{"formula": "ScZr2Ru5Si2", "sg": "P4/mbm", "xc": "r2SCAN", "convex hull distance ΔE_hull [meV atom⁻¹]": 11, "cohesive energy of the solid [eV/atom]": 6.40, "density of states at the Fermi energy [per eV per atom]": 0.32, "Sommerfeld parameter γ from the bare DOS at E_F [mJ/(mol K²)]": 7.6, "D_calc [g/cm³]": 8.41}
{"formula": "LaPd4Zn2Al", "sg": "R-3m, no. 166", "xc": "r2SCAN", "convex hull distance ΔE_hull [meV atom⁻¹]": 56, "cohesive energy of the solid [eV/atom]": 4.08, "density of states at the Fermi energy [per eV per atom]": 0.42, "Sommerfeld parameter γ from the bare DOS at E_F [mJ/(mol K²)]": 7.84, "D_calc [g/cm³]": 8.64}
{"formula": "Zn2SnAs3", "sg": "Cc, no. 9", "xc": "r²SCAN+rVV10", "convex hull distance ΔE_hull [meV atom⁻¹]": 64, "cohesive energy of the solid [eV/atom]": 2.84, "density of states at the Fermi energy [per eV per atom]": 0.35, "Sommerfeld parameter γ from the bare DOS at E_F [mJ/(mol K²)]": 4.92, "D_calc [g/cm³]": 5.52, "formation energy with SOC [eV/atom]": -0.168}
{"formula": "Nb5Mo4", "sg": "I4/mmm, no. 139", "xc": "r2SCAN", "convex hull distance ΔE_hull [meV atom⁻¹]": 14, "cohesive energy of the solid [eV/atom]": 6.19, "density of states at the Fermi energy [per eV per atom]": 0.62, "Sommerfeld parameter γ from the bare DOS at E_F [mJ/(mol K²)]": 13.14, "D_calc [g/cm³]": 9.31}
{"formula": "NiCuIn3", "sg": "Imma, no. 74", "xc": "r2SCAN", "convex hull distance ΔE_hull [meV atom⁻¹]": 60, "cohesive energy of the solid [eV/atom]": 3.24, "density of states at the Fermi energy [per eV per atom]": 0.30, "Sommerfeld parameter γ from the bare DOS at E_F [mJ/(mol K²)]": 3.55, "D_calc [g/cm³]": 8.44}
{"formula": "Sc3ZrSn2C2", "sg": "P3m1", "xc": "r2SCAN", "convex hull distance ΔE_hull [meV atom⁻¹]": 3, "cohesive energy of the solid [eV/atom]": 5.76, "density of states at the Fermi energy [per eV per atom]": 0.38, "Sommerfeld parameter γ from the bare DOS at E_F [mJ/(mol K²)]": 7.12, "D_calc [g/cm³]": 5.57, "formation energy with SOC [eV/atom]": -0.819}
{"formula": "Lu2Co3Si5", "sg": "C2/c, no. 15", "xc": "r2SCAN", "convex hull distance ΔE_hull [meV atom⁻¹]": 0.0, "cohesive energy of the solid [eV/atom]": 5.31, "density of states at the Fermi energy [per eV per atom]": 0.35, "Sommerfeld parameter γ from the bare DOS at E_F [mJ/(mol K²)]": 8.3, "D_calc [g/cm³]": 7.87}
{"formula": "Y4AsSe3", "sg": "Pm-3m, no. 221", "xc": "r2SCAN", "convex hull distance ΔE_hull [meV atom⁻¹]": 4, "cohesive energy of the solid [eV/atom]": 5.37, "density of states at the Fermi energy [per eV per atom]": 0.42, "Sommerfeld parameter γ from the bare DOS at E_F [mJ/(mol K²)]": 7.84, "D_calc [g/cm³]": 5.76}